{"formula": "Mg2Mo3O8", "sg": "P63mc", "xc": "AMSET without the carriers' screening of phonons (r2SCAN's bands fitted to HSE06's, with spin-orbit coupling)", "mobility of electrons at 900 K by AMSET [cm²/(V s)]": 0.0, "peak power factor with electrons at 900 K by AMSET [μW/(cm K²)]": 1.3, "Seebeck coefficient with 10¹⁹ electrons per cm³ at 900 K by AMSET [μV/K]": -635, "peak figure of merit with electrons at 900 K for an assumed lattice": 0.12, "mobility of electrons at 900 K by AMSET along the second-best axis [cm²/(V s)]": 0.0, "rate at which polar phonons scatter electrons in the pure crystal at 900 K [per ps]": 434.9}